Calculated properties

Calculations on P63mc GaN(0001)A on R-3m YOF(0001) with r²SCAN+rVV10 with HSE06 band edges yield a valence-band edge of the film above that of the substrate of 0.413 eV and a conduction-band edge of the film above that of the substrate of -3.05 eV.
Calculations on InY3Se6 in Cmc2_1 with r²SCAN+rVV10 yield a volume of 26.6 Å³ per atom.
Calculations on Ga2ZnTeS3 in P2/m with r²SCAN+rVV10 yield a crystal density of 4.52 g/cm3, an energy relative to competing phases of 107 meV/atom and a cohesive energy (E_coh) of 3.46 eV atom⁻¹.
With r2SCAN, we obtain for the (101) surface of chalcopyrite CuGaTe2 in I-42d a γ_surf of 0.43 J/m2.